r2SCAN run on tetragonal YbFe2Si2 (space group I4/mmm), Fe and Si on each other's sites, charge: 0 finished: site-exchange energy for two neighboring atoms = 2.11 eV
r2SCAN run on monoclinic SrZn(SeO3)2 (space group P2_1/c), Sr and Zn on each other's sites, charge: 0 finished: site-exchange energy for two neighboring atoms = 2.12 eV
r2SCAN run on orthorhombic Li2PtH2 (space group Immm), Li and Pt on each other's sites, charge: 0 finished: site-exchange energy for two neighboring atoms = 2.10 eV
r2SCAN run on orthorhombic Ba2WO5 (space group Pnma), Ba and W on each other's sites, charge: 0 finished: site-exchange energy for two neighboring atoms = 6.90 eV
r2SCAN run on orthorhombic silver metagermanate (space group P2_12_12_1), Ag and Ge on each other's sites, charge: 0 finished: site-exchange energy for two neighboring atoms = 3.86 eV
r2SCAN run on Y2SiO4(CO3) (space group P-1), Si and Y on each other's sites, charge: 0 (remark: ends as another defect, in which an exchanged atom lies far from the site that it was given) finished: site-exchange energy for two neighboring atoms = 6.44 eV
r2SCAN run on tetragonal Zr3SiO8 (space group I-42m), Si and Zr on each other's sites, charge: 0 finished: site-exchange energy for two neighboring atoms = 1.77 eV
r²SCAN+rVV10 run on alpha-tin monoxide, O and Sn on each other's sites, charge: 0 (remark: ends as another defect, in which an exchanged atom lies far from the site that it was given) finished: site-exchange energy for two neighboring atoms = 5.84 eV
r2SCAN run on monoclinic Sr3Al2Ge4 (space group C2/m), Al and Ge on each other's sites, charge: 0 finished: site-exchange energy for two neighboring atoms = 1.08 eV
r2SCAN run on hexagonal NbAu2 (space group P6/mmm), Au and Nb on each other's sites, charge: 0 finished: site-exchange energy for two neighboring atoms = 2.65 eV
r2SCAN run on hexagonal strontium hexagallate (space group P6_3/mmc), Ga and Sr on each other's sites, charge: 0 (remark: ends as another defect, in which an exchanged atom lies far from the site that it was given) finished: site-exchange energy for two neighboring atoms = 4.50 eV
r2SCAN run on full-Heusler Co2ZrSn, Sn and Zr on each other's sites, charge: 0 finished: site-exchange energy for two neighboring atoms = 2.88 eV
r2SCAN run on La2CrO6 (space group C2/c), Cr and La on each other's sites, charge: 0 (remark: ends as another defect, in which an exchanged atom lies far from the site that it was given) finished: site-exchange energy for two neighboring atoms = 5.45 eV
r²SCAN+rVV10 run on orthorhombic Ca3In2As4 (space group Pnnm), Ca and In on each other's sites, charge: 0 finished: site-exchange energy for two neighboring atoms = 1.71 eV
r2SCAN run on orthorhombic SrIn (space group Fdd2), In and Sr on each other's sites, charge: 0 finished: site-exchange energy for two neighboring atoms = 2.22 eV
r2SCAN run on hexagonal Nb3Se4 (space group P6_3/m), Nb and Se on each other's sites, charge: 0 (remark: ends as another defect, in which an exchanged atom lies far from the site that it was given) finished: site-exchange energy for two neighboring atoms = 6.74 eV